| Formula | Symmetry | Case | Theory | Remark | Result |
|---|---|---|---|---|---|
| TiTaMoRu | P4mm, no. 99 | 99Ru nuclear gamma resonance (NGR) spectrum | DFT-r2SCAN | - | isomer shift against Ru metal (Ru) -0.02 mm/s; quadrupole coupling (Ru) -0.43 mm/s; field gradient Vzz (Ru) -5.60 ×10²¹ V/m²; field gradient's asymmetry (Ru) 0.00 |
| TaCr3Pt12 | P4/mmm, no. 123 | - | DFT-r2SCAN | - | field gradient Vzz (Ta) -3.18 ×10²¹ V/m²; field gradient's asymmetry (Ta) 0.00; quadrupole coupling size (Ta) 244 MHz; highest NQR line (Ta) 52.2 MHz |
| Cd3Zn2TeSe4 | Imm2, no. 44 | Ag interstitial (Ag_i) | DFT-r2SCAN | - | volume that one added Ag atom takes up 19.5 Å³; change of the cell's net moment with one Ag atom added 0.00 μB |
| Mg2AgGaSe3S | Cm, no. 8 | - | DFT-r2SCAN | - | mean electron effective mass 0.19 m_e |
| LuFe6Ge6 | P6/mmm, no. 191 | - | DFT-r2SCAN | - | permittivity at 633 nm (ε1) 5.8; permittivity at 633 nm (ε2) 23 |
| Fe2Ru3RhSn2 | I-42d | - | DFT-r2SCAN | - | bulk modulus 216 GPa |
| ScB9N | R-3m, no. 166 | - | DFT-r2SCAN | - | nearest neighbours (B–N) 1.51 Å; nearest neighbours (B–B) 1.70 Å; nearest neighbours (Sc–N) 2.18 Å |
| TiAg4Zn5 | P4/mmm, no. 123 | - | DFT-r2SCAN | - | permittivity at 633 nm (ε1) -9.1; permittivity at 633 nm (ε2) 17 |
| Y4RuPt | C2/c | - | DFT-r2SCAN | - | reflectance (450 nm) 48 %; reflectance (550 nm) 47 %; reflectance (633 nm) 48 %; reflectance (650 nm) 49 % |
| Cu2GaBSe4 | I-4 | (110) surface, ending in Se over CuGa, from the bulk band edges | DFT-HSE06 | - | surface ionization energy 5.61 eV |
| In6Al2O | Fm-3m | - | DFT-r2SCAN | - | formation energy -0.02 eV/atom |
| Co7Ga3 | C2/m | - | optPBE-vdW | - | density of states within about 0.2 eV of the Fermi level 0.998 states/eV per atom; spin polarisation near the Fermi level -48.68 %; largest spin moment on one atom 1.586 μB |
| Sr6N3H2Cl | P-3m1, no. 164 | - | DFT-r2SCAN | - | quadrupole coupling size (Cl) 4.14 MHz; highest NQR line (Cl) 2.07 MHz |
| Cs3KTl2F9 | P-3m1 | - | DFT-r2SCAN | - | states at Fermi level with spin-orbit coupling 0.12 per eV per atom |
| Fm-3m LiI(110) on Pm-3m K3AuO(110) | - | - | r2SCAN+rVV10 | - | work of separation 0.576 J/m²; shortest distance across 1.71 Å; interface dipole 1.84 eV |
| m-hafnium dioxide | - | substitutional Si on the Hf site adjacent to substitutional Ti on the Hf site (SiHf–TiHf) | DFT-HSE06 | the host may rearrange around Si_Hf–Ti_Hf(+2) | transition level above valence band (+2/+1) 0.31 eV; transition level below conduction band (+2/+1) 5.38 eV |